Simulation summary

| Formula | Space group | Case | Method | Calculated band gap [eV] |
|---|---|---|---|---|
| monoclinic Hf₂TiSiO₈ | P2/m, monoclinic | P = 9 GPa | SCAN0 | 4.93 |
| BaRh2(P2O7)2 | P-1 | - | DFT-HSE06 | 3.76 |
| beta-MoSi2 | P6222 | +3.6% shear strain between [1-100] and [0001] | DFT-HSE06 | 0.49 |
| Cd2TaN3 | Cmc21 | - | r2SCANh | 2.19 |